| Formula | Symmetry | Functional | Result |
|---|---|---|---|
| trigonal Li$_{5}$CuI$_{6}$ | No. 157 | r2SCAN+D4 | smallest energy separation to the next band among states near the valence band maximum 0.00 eV; hole effective mass in the lightest direction 9.79 mₑ; highest hole effective mass in any crystal direction 14.81 mₑ; energy separation between the highest and second-highest valence bands at the VBM k-point 0.01 eV; avg. intralayer hole eff. mass 9.79 mₑ |
| monoclinic Li$_{2}$(BF$_{4}$)F | No. 12 | r2SCAN meta-GGA | theoretical E$_{gap}$ 8.7 eV |
| tetragonal MnClF$_{2}$ | No. 123 | r2SCAN+rVV10 | magnetic moment per atom 1.0 μ_B/atom |
| tetragonal Cu$_{2}$GaS$_{2}$Br | No. 119 | r2SCAN+rVV10, Reuss's bound at 300 K | bulk modulus in the Reuss approximation at room temperature from the r2SCAN meta-GGA 71 GPa |